Calculated properties

Compound & Space group & Functional & Result \\
\hline
tetragonal HfNiAl$_{2}$ & P4/mmm, #123 & DFT-r2SCAN & Fermi-level density of states g(E$_{F}$) in the presence of SOC 0.38 per eV per atom; binding energy per atom relative to free atoms (SOC included) 4.99 eV atom⁻¹ \\
MgAg6Au & P4/mmm & DFT-r2SCAN & shear modulus 29.0 GPa; modulus of elasticity 79.4 GPa; Poisson ratio (ν) 0.37; density ρ 10.4 g/cc; K 101 GPa; universal anisotropy index A^U 1.9 \\
ScNi9Sb2 & P4/mmm & DFT-r2SCAN & Fermi-level density of states g(E$_{F}$) in the presence of SOC 0.37 per eV per atom \\
orthorhombic MnPt$_{3}$O$_{6}$ & Cmmm, #65 & r2SCAN+U and PBEsol+U & high-frequency dielectric constant ε$_{∞}$ 13.5; vibrational part of the static dielectric constant 4.65; refractive index (RI) 3.68; birefringence Δn 0.988; sub-bandgap reflectance 0.328; high-frequency polarizability α$_{∞}$ 22.0 Å³ per formula unit \\
CaMg2Ga6 & Immm & DFT-r2SCAN & electric field gradient (EFG) V$_{zz}$ at calcium nuclei 2.06 ×10²¹ V/m²; EFG asymmetry parameter η at the Ca site 0.66; Ca quadrupolar coupling constant C$_{Q}$ (absolute value) 2.03 MHz; highest NQR transition frequency for Ca 0.415 MHz; electric field gradient (EFG) V$_{zz}$ at magnesium nuclei -0.82 ×10²¹ V/m²; EFG asymmetry parameter η at the Mg site 0.16 \\
cubic Ba$_{2}$YFeO$_{6}$ & Fm-3m, #225 & r2SCAN+U & formation enthalpy -2.71 eV atom⁻¹ \\
orthorhombic Ti$_{3}$SnN & Cmcm, #63 & DFT-r2SCAN & bulk modulus K 147 GPa \\
orthorhombic Ta$_{6}$NbRu$_{5}$ & Immm, #71 & DFT-r2SCAN & intraband plasma frequency 3.69 eV; root-mean-square Fermi velocity 3.49 ×10⁵ m/s; resistivity–mean free path product (ρλ) 13.6 ×10⁻¹⁶ Ω m²; ω$_{p}$,min 3.12 eV; largest intraband plasma frequency 4.46 eV; resistivity–mean free path product along the best axis 9.12 ×10⁻¹⁶ Ω m² \\
orthorhombic TaVMo$_{2}$B$_{4}$ & Amm2, #38 & DFT-r2SCAN & Fermi-level density of states g(E$_{F}$) in the presence of SOC 0.44 per eV per atom \\
tetragonal La$_{5}$Mg$_{4}$Ag & P4/mmm, #123 & DFT-r2SCAN & bulk modulus K 38 GPa \\
Y2Ag3ZnAl4 & P-4m2 & DFT-r2SCAN & mean Bader charge on yttrium atoms 1.70 e; mean Bader charge on silver atoms -2.17 e; mean Bader charge on zinc atoms -0.90 e; mean Bader charge on aluminum atoms 1.01 e \\
monoclinic Cu$_{2}$RuWO$_{6}$ & Pc, #7 & DFT-r2SCAN & maximum local magnetic moment 0.89 Bohr magnetons; magnetization 0.21 T; Fermi-level spin polarization magnitude 100 %; E(lowest non-FM order) − E(FM) 13 meV per magnetic atom \\